DFT results

Task: estimate the r2SCAN+rVV10 result for Rb2SeCl4 (P4/mmm).
Answer: formation energy -1.51 eV/atom

Q: What does r2SCAN+rVV10 give for CaMgO4Si (I-4, No. 82)?
A: The formation energy is -3.10 eV/atom.
In the lab, CaMgO4Si (monticellite, Pnma) shows a formation enthalpy of -528.7 kcal/mol (single crystal, 298 K).

Q: What does r²SCAN give for CaCu5 (P6/mmm, No. 191)?
A: The formation energy is -0.12 eV/atom.

Task: estimate the r2SCAN+rVV10 result for α-Ga2O3 (R-3c).
Answer: formation energy -2.14 eV/atom
When Ga2O3 (C2/m) is measured, the formation enthalpy is -1080 kJ/mol (298 K).

Task: estimate the LAK result for P2Sr3 (P-3m1, No. 164).
Answer: formation energy -1.20 eV/atom
Measurements on P2Sr3 (phase not stated) find a formation enthalpy of -152 kcal/mol, or -1.32 eV/atom (298 K).

Task: estimate the r²SCAN result for Cs3P4Pd2 (Amm2, No. 38).
Answer: formation energy -0.53 eV/atom

Q: What does r²SCAN give for Mn3NPt antiperovskite?
A: The formation energy is -0.66 eV/atom.

Q: What does r²SCAN give for Co4Be11Si3 (P3m1)?
A: The formation energy is -0.18 eV/atom.

Task: estimate the r²SCAN result for CdCsNaO2 (I-4m2, No. 119).
Answer: formation energy -1.26 eV/atom

Q: What does HSE give for TlTaF6 (Fm-3m)?
A: The formation energy is -3.12 eV/atom.

Task: estimate the HSE result for K4ZnAs2 (R-3m).
Answer: formation energy -0.51 eV/atom

Task: estimate the PET-OMAD-S (machine-learned potential) result for Al4AsP3 (P-43m, No. 215).
Answer: formation energy -0.53 eV/atom